formula & symmetry & theory & remark & result \\
\hline
InSnBi & Fddd & DFT (PBEsol) & - & conventional cell volume 1376 Å³; number of atoms in the cell 48 \\
CsCl-type RuSi & Pm-3m & SevenNet-0 (machine-learned potential) & - & cell volume (Z = 1) 25.41 Å³ \\
Ni$_{4}$BeB & P6$_{2}$22 & r2SCAN meta-GGA & - & unit cell volume (18 atoms) 159.8 Å³; volume per atom 8.880 Å³ \\
Ni$_{2}$RhCu & P4/mmm & r2SCAN meta-GGA & - & volume of the conventional unit cell 46.80 Å³; number of formula units Z 1; volume per atom 11.70 Å³ \\
Na3CrF6 & Fm-3m & r²SCAN+U & - & volume of the conventional unit cell 524.4 Å³; number of atoms in the cell 40 \\
HfZrNbN$_{3}$ & Imm2 & PET-OMat-S (machine-learned potential) & - & conventional cell volume (Z = 2) 139.4 Å³ \\
Ta$_{2}$Pt$_{3}$S$_{2}$Se$_{8}$ & C2/m & r²SCAN+D3(BJ) & - & cell volume (30 atoms) 641.6 Å³; volume per atom 21.39 Å³ \\
NaPuCO5 & P63/mmc & DFT (PBEsol) & - & volume of the unit cell (16 atoms) 202.7 Å³ \\
MnZnTe$_{2}$ & R3m & DFT (PBEsol) & not the ground state & unit cell volume (hexagonal axes, Z = 3) 350.0 Å³ \\
Sc2HfN3 & P-3m1 & DFT (PBEsol) & - & unit cell volume (6 atoms) 67.26 Å³ \\
Ti$_{2}$I$_{3}$Br$_{3}$ & Amm2 & rev-vdW-DF2 & - & volume of the conventional unit cell 507.9 Å³; number of formula units Z 2; volume per atom 31.74 Å³ \\
Sn3SSe5 & Cm & MACE-MPA-0+D3(BJ) (machine-learned potential) & - & unit cell volume (Z = 2) 451.3 Å³; volume per atom 25.07 Å³ \\
BaGa$_{2}$O$_{4}$ & Ama2 & MACE-MPA-0 (machine-learned potential) & - & conventional cell volume (Z = 4) 463.0 Å³ \\
Mn$_{2}$Au$_{3}$Sb$_{3}$ & P$\bar{1}$ & r²SCAN+rVV10 & - & volume of the conventional unit cell (Z = 10) 1750 Å³ \\
Ag$_{2}$ZnSnSeS$_{3}$ & Cm & r2SCAN meta-GGA & - & volume of the unit cell (16 atoms) 379.0 Å³; volume per atom 23.69 Å³ \\
W$_{3}$Ge$_{2}$Si$_{4}$ & Fmm2 & r2SCAN meta-GGA & - & volume of the unit cell (Z = 4) 502.8 Å³ \\